First-principles data

When Ni2CuIn (Pmmn, No. 59) is calculated with r2SCAN, the resistivity times mean free path along worst axis is 13.2 ×10⁻¹⁶ Ω m². We ran PBEsol on Ti2WB2 (P4/mbm, No. 127) (remark: without LO-TO splitting) and found that its highest zone-center phonon frequency is 675 cm-1. We ran r2SCAN+rVV10 with HSE06 band edges on cubic BN(110) on tetragonal Rb2HgO2(110), coincidence cell 2 and found that its valence offset (film less substrate) is -1.13 eV and its conduction offset (film less substrate) is 1.27 eV. When MnN2F4 (C2/m, No. 12) is calculated with HSE06, the calculated least direct gap is 3.40 eV. When LaMgGe2 (Pnma, No. 62) is calculated with r2SCAN, the plasma frequency is 2.72 eV, the rms Fermi velocity is 4.49 ×10⁵ m/s, the resistivity times mean free path is 31.3 ×10⁻¹⁶ Ω m², the lowest plasma frequency is 1.98 eV, the highest plasma frequency is 3.76 eV and the resistivity times mean free path along best axis is 17.6 ×10⁻¹⁶ Ω m². We ran HSE06 on CaBi2Te4 (R-3m) and found that its calculated band gap is 1.42 eV. When Ti2Pd2Cu3 (C2/m, No. 12) is calculated with r2SCAN, the mean interband ε2 from 800 to 2500 nm is 28. When the In0.25Ga0.75As0.75Sb0.25/Al0.5Ga0.5As0.3125Sb0.6875 heterojunction, (001) orientation, at the in-plane lattice constant of InP is calculated with HSE06 + spin-orbit coupling, the electron barrier from the first layer into the second is 0.811 eV, the hole barrier from the first layer into the second is -0.0852 eV, the calculated first layer's gap is 0.534 eV and the calculated second layer's gap is 1.26 eV. When Ca6Mg5Ga (Immm, No. 71) is calculated with r2SCAN, the nearest neighbours (Ca–Ga) is 3.23 Å and the nearest neighbours (Ca–Mg) is 3.33 Å. When La5Fe3Ga2 (I213, No. 199) is calculated with r2SCAN, the electrons per atom (filled shells, La 5d) is 2.4, the band centre from the Fermi level (filled shells, La 5d) is -1.63 eV, the electrons per atom (filled shells, La 4f) is 0.2, the band centre from the Fermi level (filled shells, La 4f) is -1.11 eV, the electrons per atom (filled shells, Fe 3d) is 6.8 and the band centre from the Fermi level (filled shells, Fe 3d) is -2.09 eV. We ran r2SCAN with HSE06 band edges on a H(i) center in LaAuO (P4/nmm, No. 129) (in the growth that favours it most) (remark: The perfect crystal gains by a distortion that a defect or a carrier set off in another calculation, so it is probably unstable at 0 K, and these numbers are for the undistorted form) and found that its formation energy with Fermi level at valence band top (charge +1) is 0.55 eV, its formation energy with Fermi level at valence band top (charge 0) is 0.92 eV and its formation energy with Fermi level at valence band top (charge -1) is 1.70 eV. When NaCuF3 (P21/c) is calculated with r2SCAN, the hole mass (along b) is 1.4 m_e and the hole mass (along a) is 1.7 m_e.